Ti2CrGe2 in P4/mbm by r2SCAN -> density of states at the Fermi energy 0.67 per eV per atom
ZrCoB4 in Pbam by r2SCAN -> density of states at the Fermi energy 0.31 per eV per atom
Y3AgGa2 in P-3m1 by r2SCAN -> density of states at the Fermi energy 0.54 per eV per atom
La8RuAu2C in P-1 by r2SCAN -> density of states at the Fermi energy 0.80 per eV per atom